DFT results

- In [P6/mmm]: GGA-PBEsol volume of the unit cell (1 atom) 26.34 Å³
- Cu$_{4}$SnBi [F$\bar{4}$3m]: r2SCAN-L cell volume 398.0 Å³, number of atoms in the cell 24
- Hg$_{7}$Sn [Fm$\bar{3}$m]: DFT-LDA volume of the conventional unit cell 727.1 Å³, number of atoms in the cell 32, volume per atom 22.72 Å³
- LiHV2O6 [R3]: GGA-PBE conventional cell volume (hexagonal axes) 269.7 Å³, number of formula units Z 3